DFT results

At the DFT-r2SCAN level, AlB4N5 (I-4) shows a unit-cell volume (20 atoms) of 134.0 Å³ and a volume per atom of 6.702 Å³.

According to revTPSS, Sn6SSeTe4 (P-3m1) has a unit cell volume of 352.2 Å³, a number of atoms in the cell of 12 and a volume per atom of 29.35 Å³.

At the PET-OMATPES (a learned potential that was trained on r²SCAN), at its own relaxed structure and not DFT's level, rutile OsO2 shows a unit-cell volume of 64.44 Å³ and a number of atoms in the cell of 6.

At the DFT-PBEsol level, MnB (Cmcm) shows a unit cell volume (8 atoms) of 64.40 Å³.

According to DFT-r2SCAN, K4RaH6 (Cmcm) has a conventional cell volume of 1003 Å³, a number of atoms in the cell of 44 and a volume per atom of 22.79 Å³.

According to DFT-PBEsol, AuCuSn2 (Pnnm) has a volume of the conventional unit cell (Z = 2) of 163.9 Å³.

At the DFT-r2SCAN level, InGa3PAs3 (Amm2) shows a unit cell volume (16 atoms) of 376.1 Å³.

According to PET-OMAD-S (machine-learned potential), In2Ga2P3Sb (R3m) has a cell volume (hexagonal axes) of 594.7 Å³, a number of formula units Z of 3 and a volume per atom of 24.78 Å³.

According to r²SCAN+rVV10, ZrSi2S6 (P2_1/c) has a volume of the unit cell (Z = 8) of 1655 Å³.

According to OFR2, LiMgCuSn (F-43m) has a cell volume of 259.3 Å³, a number of formula units Z of 4 and a volume per atom of 16.21 Å³.

At the r²SCAN+rVV10 level, BaAg2SnTe4 (I-42m) shows a volume of the unit cell of 534.9 Å³ and a number of formula units Z of 2.

According to optPBE-vdW, Ge4SnSe2Te3 (R-3m) has a volume of the conventional unit cell (hexagonal axes) of 811.2 Å³ and a number of formula units Z of 3.

According to DFT-r2SCAN, LaTaN2 (R-3m) has a cell volume V (hexagonal axes, Z = 3) of 161.2 Å³.

According to DFT-r2SCAN, K3GeSe3 (C2/m) has a volume of the unit cell (Z = 4) of 887.6 Å³.

At the r²SCAN+rVV10 level, SnHgSe2 (R3m) shows a unit cell volume (hexagonal axes) of 358.3 Å³ and a number of atoms in the cell of 12.

At the DFT-PBEsol level, AuInCr4S8 (F-43m) shows a conventional cell volume (56 atoms) of 1024 Å³.